First-principles data

- Hf4Zr3SbO16 in P1: r2SCAN bulk modulus 173 GPa
- SrGe3 in I4/mmm: r2SCAN bulk modulus 50 GPa
- CsInO2 in I-42d: r²SCAN+rVV10 bulk modulus 52 GPa
- Na2PdO3 in C2/m: MACE-MPA-0 (machine-learned potential) bulk modulus 87 GPa